Calculated properties

Crystal, Symmetry, Theory, Result
AgGa(SeO₃)₂, Pnma, r²SCAN, electron density of states mass 0.76 m_e; effective density of conduction states at 300 K 1.7e+19 per cm³; distance to the next conduction band 0.18 eV; hole mass 6.2 m_e; hole density of states mass 10 m_e; effective density of valence states at 300 K 8.1e+20 per cm³
K₄CdO₃, Cc, r²SCAN, electron density of states mass 0.49 m_e; effective density of conduction states at 300 K 8.6e+18 per cm³; distance to the next conduction band 1.51 eV; hole mass 7.8 m_e; hole density of states mass 8.4 m_e; effective density of valence states at 300 K 6.1e+20 per cm³
MgHg₂F₆, P4₂/mnm, r²SCAN, electron density of states mass 0.47 m_e; effective density of conduction states at 300 K 8e+18 per cm³; distance to the next conduction band 1.35 eV; hole mass 3.0 m_e; hole density of states mass 12 m_e; effective density of valence states at 300 K 1.1e+21 per cm³
Ca₂MnSe₃, Cmcm, r2SCAN+rVV10, electron density of states mass 0.65 m_e; effective density of conduction states at 300 K 1.3e+19 per cm³; distance to the next conduction band of its spin 0.29 eV; hole mass 3.5 m_e; hole density of states mass 5.5 m_e; effective density of valence states at 300 K 3.3e+20 per cm³
ZnMn(CO₃)₂, R3̄, r2SCAN+U, electron density of states mass 1.6 m_e; effective density of conduction states at 300 K 5.3e+19 per cm³; distance to the next conduction band of its spin 0.36 eV; hole mass 6.2 m_e; hole density of states mass 12 m_e; effective density of valence states at 300 K 1e+21 per cm³
Ba₂LaSbO₆, Pn3̄, r²SCAN, electron density of states mass 0.64 m_e; effective density of conduction states at 300 K 1.3e+19 per cm³; distance to the next conduction band 0.04 eV; hole mass 2.8 m_e; hole density of states mass 6.8 m_e; effective density of valence states at 300 K 4.4e+20 per cm³
C₁₂H₁₁BrN₂O₂S, P1̄, r2SCAN+rVV10, electron density of states mass 7.1 m_e; effective density of conduction states at 300 K 4.8e+20 per cm³; distance to the next conduction band 0.18 eV; hole mass 3.7 m_e; hole density of states mass 6.1 m_e; effective density of valence states at 300 K 3.8e+20 per cm³
Sr₄TiN₄, P1̄, r²SCAN, electron density of states mass 0.53 m_e; effective density of conduction states at 300 K 9.6e+18 per cm³; distance to the next conduction band 0.37 eV; hole mass 1.6 m_e; hole density of states mass 2.0 m_e; effective density of valence states at 300 K 7.2e+19 per cm³
TlCaPO₄, P2₁/m, r2SCAN+rVV10, electron density of states mass 1.4 m_e; effective density of conduction states at 300 K 3.9e+19 per cm³; distance to the next conduction band 0.00 eV; hole mass 3.6 m_e; hole density of states mass 9.1 m_e; effective density of valence states at 300 K 6.8e+20 per cm³
Cs₂HgGeS₄, C2, r2SCAN+rVV10, electron density of states mass 0.56 m_e; effective density of conduction states at 300 K 1e+19 per cm³; distance to the next conduction band 1.17 eV; hole mass 4.0 m_e; hole density of states mass 5.9 m_e; effective density of valence states at 300 K 3.6e+20 per cm³
Cs₂TiBr₄Cl₂, C2/m, r2SCAN+rVV10, electron density of states mass 5.4 m_e; effective density of conduction states at 300 K 3.1e+20 per cm³; distance to the next conduction band 0.03 eV; hole mass 2.4 m_e; hole density of states mass 6.1 m_e; effective density of valence states at 300 K 3.8e+20 per cm³
SrGeRuO₆, P3̄1c, r²SCAN, electron density of states mass 10 m_e; effective density of conduction states at 300 K 7.9e+20 per cm³; distance to the next conduction band of its spin 0.03 eV; hole mass 7.4 m_e; hole density of states mass 9.0 m_e; effective density of valence states at 300 K 6.8e+20 per cm³
Na₂DyBiSe₄, P2/m, r2SCAN+rVV10, electron density of states mass 0.60 m_e; effective density of conduction states at 300 K 1.2e+19 per cm³; distance to the next conduction band 0.56 eV; hole mass 0.53 m_e; hole density of states mass 0.70 m_e; effective density of valence states at 300 K 1.5e+19 per cm³
Tl₂(OH)Br, P2₁/m, r2SCAN+rVV10, electron density of states mass 0.54 m_e; effective density of conduction states at 300 K 1e+19 per cm³; distance to the next conduction band 0.00 eV; hole mass 0.74 m_e; hole density of states mass 1.1 m_e; effective density of valence states at 300 K 3.1e+19 per cm³
SrMgBe2H8, P-3, r²SCAN, electron density of states mass 2.2 m_e; effective density of conduction states at 300 K 8.1e+19 per cm³; distance to the next conduction band 1.40 eV; hole mass 1.5 m_e; hole density of states mass 4.7 m_e; effective density of valence states at 300 K 2.5e+20 per cm³
Rb2Y2TeSe3, P3m1, r2SCAN+rVV10, electron density of states mass 1.4 m_e; effective density of conduction states at 300 K 4e+19 per cm³; distance to the next conduction band 0.20 eV; hole mass 0.72 m_e; hole density of states mass 1.8 m_e; effective density of valence states at 300 K 6.3e+19 per cm³
perovskite calcium manganese oxide, Pnma, r2SCAN+U, electron density of states mass 1.9 m_e; effective density of conduction states at 300 K 6.4e+19 per cm³; distance to the next conduction band of its spin 0.00 eV; hole mass 6.2 m_e; hole density of states mass 20 m_e; effective density of valence states at 300 K 2.2e+21 per cm³
Ba₃La₂MoO₉, P3̄m1, r²SCAN, electron density of states mass 5.0 m_e; effective density of conduction states at 300 K 2.8e+20 per cm³; distance to the next conduction band 0.04 eV; hole mass 1.8 m_e; hole density of states mass 7.9 m_e; effective density of valence states at 300 K 5.6e+20 per cm³
RbSr(CO₃)F, P6̄m2, r²SCAN, electron density of states mass 0.58 m_e; effective density of conduction states at 300 K 1.1e+19 per cm³; distance to the next conduction band 1.85 eV; hole mass 2.2 m_e; hole density of states mass 5.2 m_e; effective density of valence states at 300 K 3e+20 per cm³
HgIrF₆, R3̄, r²SCAN, electron density of states mass 23 m_e; effective density of conduction states at 300 K 2.8e+21 per cm³; distance to the next conduction band of its spin 1.04 eV; hole mass 5.9 m_e; hole density of states mass 7.1 m_e; effective density of valence states at 300 K 4.7e+20 per cm³
Ag2NiCl4, Cmmm, r2SCAN+U, electron density of states mass 10 m_e; effective density of conduction states at 300 K 8.1e+20 per cm³; distance to the next conduction band of its spin 0.00 eV; hole mass 0.79 m_e; hole density of states mass 1.8 m_e; effective density of valence states at 300 K 5.9e+19 per cm³
Pd2OF2, I41/amd, r²SCAN, electron density of states mass 7.6 m_e; effective density of conduction states at 300 K 5.3e+20 per cm³; distance to the next conduction band 0.81 eV; hole mass 6.0 m_e; hole density of states mass 13 m_e; effective density of valence states at 300 K 1.1e+21 per cm³
C4H10N4O6, P21/c, r2SCAN+rVV10, electron density of states mass 12 m_e; effective density of conduction states at 300 K 1.1e+21 per cm³; distance to the next conduction band 0.00 eV; hole mass 5.2 m_e; hole density of states mass 8.3 m_e; effective density of valence states at 300 K 6e+20 per cm³
pseudowollastonite-type BaGeO3, C2/c, r²SCAN, electron density of states mass 0.46 m_e; effective density of conduction states at 300 K 7.9e+18 per cm³; distance to the next conduction band 1.12 eV; hole mass 13 m_e; hole density of states mass 13 m_e; effective density of valence states at 300 K 1.2e+21 per cm³
CuGaI₄, I4̄, r2SCAN+rVV10, electron density of states mass 0.91 m_e; effective density of conduction states at 300 K 2.2e+19 per cm³; distance to the next conduction band 1.68 eV; hole mass 1.7 m_e; hole density of states mass 3.8 m_e; effective density of valence states at 300 K 1.9e+20 per cm³
K₃Sm₃HfS₈, R3̄m, r2SCAN+rVV10, electron density of states mass 0.67 m_e; effective density of conduction states at 300 K 1.4e+19 per cm³; distance to the next conduction band 0.31 eV; hole mass 0.89 m_e; hole density of states mass 2.0 m_e; effective density of valence states at 300 K 6.9e+19 per cm³
Na₃PaGe₂Se₆, C2/m, r2SCAN+rVV10, electron density of states mass 20 m_e; effective density of conduction states at 300 K 2.2e+21 per cm³; distance to the next conduction band 0.06 eV; hole mass 0.80 m_e; hole density of states mass 2.8 m_e; effective density of valence states at 300 K 1.2e+20 per cm³
Tb3Si2S8I, C2/c, r²SCAN, electron density of states mass 1.9 m_e; effective density of conduction states at 300 K 6.8e+19 per cm³; distance to the next conduction band 0.03 eV; hole mass 1.9 m_e; hole density of states mass 2.5 m_e; effective density of valence states at 300 K 1e+20 per cm³
Ruddlesden–Popper Sr₂FeO₃F, -, r2SCAN+U, electron density of states mass 16 m_e; effective density of conduction states at 300 K 1.6e+21 per cm³; distance to the next conduction band of its spin 0.00 eV; hole mass 1.3 m_e; hole density of states mass 4.7 m_e; effective density of valence states at 300 K 2.6e+20 per cm³
Cs₄Na₂BiSb, P6̄m2, r2SCAN+rVV10, electron density of states mass 0.17 m_e; effective density of conduction states at 300 K 1.8e+18 per cm³; distance to the next conduction band 1.41 eV; hole mass 3.4 m_e; hole density of states mass 8.7 m_e; effective density of valence states at 300 K 6.4e+20 per cm³
SrAu2F12, P-4m2, r2SCAN+rVV10, electron density of states mass 2.8 m_e; effective density of conduction states at 300 K 1.2e+20 per cm³; distance to the next conduction band 0.00 eV; hole mass 4.2 m_e; hole density of states mass 11 m_e; effective density of valence states at 300 K 9.3e+20 per cm³
Ba₂SbAt, R3̄m, r2SCAN+rVV10, electron density of states mass 1.0 m_e; effective density of conduction states at 300 K 2.6e+19 per cm³; distance to the next conduction band 1.48 eV; hole mass 2.3 m_e; hole density of states mass 6.1 m_e; effective density of valence states at 300 K 3.8e+20 per cm³